First-principles data

Formula & Space group & Method & Result \\
\hline
Mg$_6$Ga$_5$Sn & Cmmm & DFT (r2SCAN) & elastic stiffness C11 81.6 GPa; elastic stiffness C12 28.6 GPa; elastic stiffness C13 40.0 GPa; elastic stiffness C22 82.6 GPa; elastic stiffness C23 40.5 GPa; elastic stiffness C33 95.9 GPa \\
alpha-oxalic acid (C$_2$H$_2$O$_4$) & - & r²SCAN+rVV10 & elastic stiffness C11 40.7 GPa; elastic stiffness C12 19.0 GPa; elastic stiffness C13 16.3 GPa; elastic stiffness C22 49.1 GPa; elastic stiffness C23 9.6 GPa; elastic stiffness C33 35.8 GPa \\
Ca6RhBi2 & P-62m & r²SCAN+rVV10 & elastic stiffness C11 69.8 GPa; elastic stiffness C12 25.9 GPa; elastic stiffness C13 24.2 GPa; elastic stiffness C33 65.3 GPa; elastic stiffness C44 25.9 GPa \\
La5RuSn2 & Pbam & DFT (r2SCAN) & elastic stiffness C44 34.1 GPa; elastic stiffness C55 19.9 GPa; elastic stiffness C66 24.7 GPa \\